With r2SCAN meta-GGA, we obtain for PtSnSb (space group P2_13) a volume of the unit cell (Z = 4) of 278.4 Å³.
With r2SCAN meta-GGA, we obtain for InGa3Sb4 (space group P-43m) a conventional cell volume (8 atoms) of 243.9 Å³.
With r2SCAN+rVV10, we obtain for MgSn4Sb (space group P6/mmm) a unit-cell volume (6 atoms) of 158.3 Å³.
Calculations on K2CuInSb2 (space group Ibam) with r2SCAN+rVV10 yield a conventional cell volume of 703.0 Å³, a number of formula units Z of 4 and a volume per atom of 29.29 Å³.
Calculations on GeS (space group P3m1) with r2SCAN+rVV10 yield a unit-cell volume (Z = 1) of 47.12 Å³ and a volume per atom of 23.56 Å³.
With PET-OMat-S+D3(BJ) (machine-learned potential), we obtain for Cd4S3Te (space group Pm) a unit cell volume of 219.0 Å³, a number of atoms in the cell of 8 and a volume per atom of 27.38 Å³.
With PET-OMat-S+D3(BJ) (machine-learned potential), we obtain for WMoSe4 (space group P-6m2) a conventional cell volume of 119.3 Å³ and a number of formula units Z of 1.
With r2SCAN meta-GGA, we obtain for Rh2NiAl4 (space group R-3m) a volume of the conventional unit cell (hexagonal axes) of 297.1 Å³ and a number of atoms in the cell of 21.